Simulation summary

## CoVGe₂ in #129
DFT-PBEsol results
wavenumber of the lowest-lying optical phonon at the Brillouin zone centre (negative if imaginary): 98.50 cm⁻¹

## ClF₃ in #62
DFT-HSE06 results
calculated VBM–CBM gap: 4.9 eV

## La6P2NS3 in C2/m
r2SCAN+rVV10 results
hyperbolic bandwidth: 0.00 eV
mean imaginary part of the interband dielectric function from 800 to 2500 nm: 8.0

## Zr7In3N2 in Cmmm
DFT-r2SCAN results
reflectivity for light of wavelength 450 nm: 56 %
reflectivity for light of wavelength 550 nm: 52 %
reflectivity for light of wavelength 633 nm: 50 %
reflectivity for light of wavelength 650 nm: 50 %

## CuAl₃Ti in #8
DFT-r2SCAN results
remark: doubtful: it includes the strain energy of another functional's geometry
formation energy per atom: -0.2 eV per atom

## SnMg₂Tl₃F₉ in #164
DFT-r2SCAN results
formation energy per atom: -2.7 eV per atom

## Co₆Mn₆Hf in #71
DFT-r2SCAN results
Hf 5d partial density of states at the Fermi level per eV per Hf atom: 0.57
Mn 3d partial density of states at the Fermi level per eV per Mn atom: 0.45
Co 3d partial density of states at the Fermi level per eV per Co atom: 0.58

## CaPt3Si2 in C2/m
DFT-r2SCAN results
plasma frequency: 3.85 eV
vF,rms: 5.94 ×10⁵ m/s
ρ0λ product: 21.0 ×10⁻¹⁶ Ω m²
minimum plasma energy ħω_p: 2.60 eV
largest principal value of ωp: 4.72 eV
ρλ product along the best axis: 15.3 ×10⁻¹⁶ Ω m²